Simulation summary

With r2SCAN+rVV10, we obtain for Zr3GeO8(001) grown on TaC(100) (remark: this method missed its lab check) an out-of-plane static permittivity of the film's bulk crystal of 15.7 and a high-frequency relative permittivity ε_∞ of the film's bulk crystal along the interface normal of 4.56.
With DFT (r2SCAN), we obtain for ZrRhIrSn [I-4m2] an elastic modulus c11 of 266 GPa, an elastic modulus c12 of 172 GPa, an elastic modulus c13 of 159 GPa, an elastic modulus c33 of 319 GPa, an elastic modulus c44 of 73.2 GPa and an elastic modulus c66 of 145 GPa.
Calculations on copper chromium diselenide [R3m] with GW (G0W0@r2SCAN) yield a quasiparticle residue at the top of the valence band of 0.72 and a quasiparticle renormalization factor Z at the CBM of 0.68.
Calculations on Cd7MgS7Se [R3m] with hybrid DFT (HSE06) yield a calculated minimum direct band gap of 2.237 eV.
With r2SCAN+rVV10 shifted to the HSE06 gap, we obtain for C7H5CaNO5 [P2_1/c] a refractive index at 589 nm nearly normal to the ab plane of 1.64, a n_b(589 nm) of 1.69 and a RI at 589 nm (vibration direction 4° from a) of 1.80.
With SevenNet-0 (machine-learned potential), we obtain for CaIrAlO6 [P-31c] a formation energy per atom of -1.81 eV/atom.
Calculations on electrons in the conduction band of Te4O9 [R-3] with r2SCAN + spin-orbit coupling yield a thermoelectric power (TEP) at 300 K with doping of 1e+18 per cubic centimetre of -516 μV/K, a thermoelectric power (TEP) at 300 K with doping of 1e+19 per cubic centimetre of -320 μV/K, a thermoelectric power (TEP) at 300 K with doping of 1e+20 per cubic centimetre of -141 μV/K and a thermoelectric power (TEP) at 300 K with doping of 1e+21 per cubic centimetre of -37 μV/K.
Calculations on C7H5BrO2 [P2_1/c] with r2SCAN+rVV10 yield a formation energy per atom of -0.22 eV/atom.